| compound | symmetry | system | theory | remark | result |
|---|---|---|---|---|---|
| Rb2Sc6S9 | P-31m, no. 162 | - | DFT (r2SCAN) | - | bulk modulus B 52 GPa |
| monolayer GaSe contacted by TiS2 | - | - | r2SCAN+rVV10 with HSE06 band edges | this method failed a lab check: a barrier's change between two contacts, against spectra | n-SBH 2.39 eV; p-SBH 0.601 eV |
| NiSiO3 | C2/c | (100) surface | r2SCAN+U | - | surface energy per unit area 1.30 J m-2 |
| ZnS0.25Se0.4375Te0.3125/MgS0.875Te0.125 on ZnSe(001) | - | - | HSE06 with spin–orbit coupling | - | conduction band offset ΔE_c (positive if lower in the first layer) 0.427 eV; valence band offset ΔE_v (positive if lower in the second layer) 1.10 eV; theoretical band gap of the first layer 1.87 eV; theoretical band gap of the second layer 3.40 eV |